| formula | symmetry | method | result |
|---|---|---|---|
| Ti3Co5 | Cmmm | r2SCAN | nearest neighbours (Ti–Co) 2.47 Å; nearest neighbours (Co–Co) 2.53 Å |
| CuTaO3 | R-3, no. 148 | r2SCAN | nearest neighbours (Ta–O) 1.94 Å; nearest neighbours (Cu–O) 2.05 Å |
| Ba3Y2NpO9 | Immm, no. 71 | r2SCAN+U | nearest neighbours (Np–O) 2.05 Å; nearest neighbours (Y–O) 2.15 Å; nearest neighbours (Ba–O) 2.88 Å |
| La2ZnInSe5 | Cmc21 | r2SCAN+rVV10 | nearest neighbours (Zn–Se) 2.42 Å; nearest neighbours (In–Se) 2.78 Å; nearest neighbours (La–Se) 3.08 Å |
| WCr5 | Cmmm, no. 65 | r2SCAN | nearest neighbours (Cr–Cr) 2.55 Å; nearest neighbours (W–Cr) 2.58 Å |
| CsZn2HP2O8 | Cmce, no. 64 | r2SCAN | nearest neighbours (H–O) 1.20 Å; nearest neighbours (P–O) 1.53 Å; nearest neighbours (Zn–O) 1.93 Å; nearest neighbours (Cs–O) 3.15 Å |
| NbVPt14 | P4/mmm | r2SCAN | nearest neighbours (V–Pt) 2.73 Å; nearest neighbours (Pt–Pt) 2.74 Å; nearest neighbours (Nb–Pt) 2.75 Å |
| FrLiSnF6 | P312, no. 149 | r2SCAN | nearest neighbours (Sn–F) 1.98 Å; nearest neighbours (Li–F) 2.05 Å; nearest neighbours (Fr–F) 3.06 Å |
| (NH4)4(H6TeO6)2(P4O12)·2H2O | P-1, no. 2 | r2SCAN+rVV10 | nearest neighbours (H–O) 0.98 Å; nearest neighbours (N–H) 1.03 Å; nearest neighbours (P–O) 1.48 Å; nearest neighbours (Te–O) 1.91 Å |
| Cs2Gd6N2Te7 | C2/m, no. 12 | r2SCAN+rVV10 | nearest neighbours (Gd–N) 2.17 Å; nearest neighbours (Gd–Te) 3.06 Å; nearest neighbours (Cs–Te) 3.82 Å |
| Hf9Mo4Ge | P63/mmc, no. 194 | r2SCAN | nearest neighbours (Hf–Ge) 2.72 Å; nearest neighbours (Mo–Mo) 2.72 Å; nearest neighbours (Hf–Mo) 2.86 Å |
| K2Ag4Se3 | C2/m, no. 12 | r2SCAN | nearest neighbours (Ag–Se) 2.59 Å; nearest neighbours (K–Se) 3.27 Å |
| KNaTlSb | F-43m | r2SCAN+rVV10 | nearest neighbours (K–Na) 3.41 Å; nearest neighbours (K–Tl) 3.41 Å; nearest neighbours (Na–Sb) 3.41 Å |
| CaLuIO6 | P-31c, no. 163 | r2SCAN | nearest neighbours (I–O) 1.88 Å; nearest neighbours (Lu–O) 2.21 Å; nearest neighbours (Ca–O) 2.41 Å |
| CaAg4F6 | P1, no. 1 | r2SCAN | nearest neighbours (Ag–F) 2.20 Å; nearest neighbours (Ca–F) 2.26 Å |
| Ag3IrBr2F6 | C2/m, no. 12 | r2SCAN | nearest neighbours (Ir–F) 1.88 Å; nearest neighbours (Ag–F) 2.55 Å; nearest neighbours (Ag–Br) 2.57 Å |